Computed values

## Ti2Bi (space group I4/mmm, No. 139)
GGA-PBEsol results
conventional cell volume (12 atoms): 237.0 Å³

## Cs2CdCl2Br2 (space group I4/mmm, No. 139)
WC results
conventional cell volume (14 atoms): 492.2 Å³

## Zr2VN (space group Immm, No. 71)
mBEEF results
conventional cell volume (8 atoms): 128.4 Å³

## YPd4Cu (space group I4/mmm, No. 139)
r²SCAN results
conventional cell volume: 381.4 Å³
number of atoms in the cell: 24
volume per atom: 15.89 Å³

## Cr2F5 (space group C2/m, No. 12)
r2SCAN+U results
conventional cell volume: 401.2 Å³
number of atoms in the cell: 28

## C2Si3 (space group Cm, No. 8)
GGA-PBEsol results
conventional cell volume: 238.4 Å³
number of atoms in the cell: 20
volume per atom: 11.92 Å³

## Ni2MnO4 (space group Imma, No. 74)
r2SCAN+U results
conventional cell volume: 272.2 Å³
number of formula units Z: 4
volume per atom: 9.720 Å³

## NaYI3 (space group P-6c2)
r2SCAN+rVV10 results
conventional cell volume: 358.6 Å³
number of formula units Z: 2

## FeSi-type OsSi
LDA results
conventional cell volume (Z = 4): 105.7 Å³
volume per atom: 13.22 Å³

## BaRu3O9 (space group P21/m, No. 11)
r²SCAN results
conventional cell volume: 333.6 Å³
number of atoms in the cell: 26

## columbite-type MgV2O6 (space group Pbcn, No. 60)
r²SCAN results
conventional cell volume: 362.2 Å³
number of formula units Z: 4

## TaRuIrCo (space group Pmmm)
LAK results
conventional cell volume: 57.09 Å³
number of formula units Z: 1